cubic CuPF6 [Fm-3m, #225] by r2SCAN -> bulk over shear modulus 10.3, longitudinal sound speed 3.98 km/s, transverse sound speed 1.17 km/s, mean sound speed 1.33 km/s, Debye temperature 164 K, minimum lattice thermal conductivity 0.60 W/(m K)